{"formula": "Y₄C₂BiS", "sg": "P6̄m2", "xc": "r²SCAN", "density of states at the Fermi level with spin-orbit coupling [per eV per atom]": 0.16}
{"formula": "BaSrCa2Se4", "sg": "P2/m", "case": "at 600 K", "xc": "r2SCAN+rVV10", "a-axis phonon thermal conductivity κ_ph [W/m·K]": 2.5, "b-direction phonon thermal conductivity k_ph [W/m·K]": 2.8, "c-axis phonon thermal conductivity k_ph [W/m·K]": 2.5}
{"formula": "Sr2Bi2O2Se3", "sg": "C2/m", "case": "neutral Bi vacancy, Bi-rich", "xc": "r²SCAN", "formation energy without structural relaxation [eV]": 4.70}
{"formula": "intermetallic Ti₂AgCuGa₂", "sg": "P6̄m2", "case": "under an applied pressure of 12 GPa", "xc": "r²SCAN", "frequency of the lowest Γ-point optical mode (negative values denote imaginary frequencies) [cm^-1]": 79.39}
{"formula": "NiO (nickel(II) oxide)", "sg": "R3̄m", "case": "silicon at the nickel position (Si_Ni), substituted fraction x = 1/14", "xc": "SOGGA", "remark": "doubtful: the moment doesn't fit the electron count, so bands are partly filled on this k-mesh", "net spin magnetisation per cell [μ_B]": 0.701, "maximum local spin moment [μ_B]": 1.244}
{"formula": "LiZnPO₄·H₂O", "sg": "Pna2₁", "case": "p-type carriers", "xc": "HSE06 + spin-orbit coupling", "remark": "The holes are so heavy that they may hop rather than move in bands, which the calculation assumes", "peak τ-scaled power factor σS²/τ at 300 K [×10¹⁰ W/(m K² s)]": 6.4, "peak τ-scaled power factor σS²/τ at 600 K [×10¹⁰ W/(m K² s)]": 6.1, "peak τ-scaled power factor σS²/τ at 900 K [×10¹⁰ W/(m K² s)]": 6.2}
{"formula": "BiSbS₂Br₂", "sg": "P1̄", "xc": "LDA", "remark": "doubtful: it includes the strain energy of another functional's geometry", "excess enthalpy over a mechanical mixture of C2/m SbSBr and C2/m BiSBr [meV atom⁻¹]": -3.924}
{"formula": "NdIr2B2", "sg": "Fddd", "xc": "r²SCAN", "ε′(633 nm)": 8.2, "absorptive part ε_2 of the complex permittivity for 633 nm light": 11}
{"formula": "NaLaZr₂O₆ (sodium lanthanum zirconium oxide)", "sg": "R3", "xc": "HSE06", "cell volume per atom [Å3/atom]": 13.5}
{"formula": "intermetallic Tm₂Zn₁₇", "sg": "R3̄m", "xc": "r²SCAN", "bare intraband plasma frequency ħω_p [eV]": 4.51, "minimum Drude plasma frequency over polarization directions [eV]": 4.43, "lowest-energy plasmon [eV]": 12.54, "negative of the ratio of the real to the imaginary part of the permittivity at 633 nm": 0.04, "solar absorptivity of the opaque material [%]": 34, "visible transmittance T_vis at a film thickness of 10 nm [%]": 14}
{"formula": "Cs₃K₂InCl₆ (cesium potassium indium chloride)", "sg": "C2/m", "xc": "HSE06", "theoretical bandgap [eV]": 4.10}
{"formula": "intermetallic Ca₂MgSn", "sg": "P4/mmm", "xc": "r²SCAN", "visible transmittance T_vis at a film thickness of 10 nm [%]": 26, "hyperbolic window width [eV]": 0.40, "mean imaginary part of the interband dielectric function from 800 to 2500 nm": 24}